{"compound": "NZP-type KZr2(AsO4)3", "method": "HSE06", "calculated least direct gap [eV]": 6.29}
{"compound": "wurtzite aluminium nitride", "method": "r2SCANh", "calculated least direct gap [eV]": 5.67, "density [g/cm³]": 3.29, "energy above competing phases [meV/atom]": -1649, "experimental value": "band gap = 6.2 eV (2H, direct), density = 3.26 g/cm³ (hexagonal, theoretical)"}
{"compound": "Li2HfI6", "space_group": "P-31m", "method": "HSE06", "calculated least direct gap [eV]": 2.79}
{"compound": "Mg2VO3", "space_group": "P-3m1, No. 164", "method": "HSE06", "calculated least direct gap [eV]": 3.42, "density [g/cm³]": 4.31}